## AgMg(110) in contact with B-ended W$_{2}$B(001)
r²SCAN+rVV10 results
ideal work of separation (W$_{sep}$): 2.59 J m⁻²
work of adhesion (capped at twice the metal surface energy): 2.18 J m⁻²
contact angle (CA): 0 °
separation between the metal and substrate slabs: 1.65 Å

## Mg(0001) in contact with MgF$_{2}$(110)
r²SCAN+rVV10 results
remark: this method failed a lab check: a work of adhesion's change between two substrates
ideal work of separation (W$_{sep}$): 0.630 J m⁻²
work of adhesion (capped at twice the metal surface energy): 0.629 J m⁻²
contact angle (CA): 92.9 °

## fcc Ag(111) on top of hexagonal BN(0001)
r²SCAN+rVV10 results
remark: this method failed a lab check: work of separation
separation work: 0.460 J m⁻²

## fcc Ag(111) on top of trigonal BaMg$_{2}$P$_{2}$(0001)
r²SCAN+rVV10 results
remark: this method failed a lab check: work of separation
separation work: 1.10 J m⁻²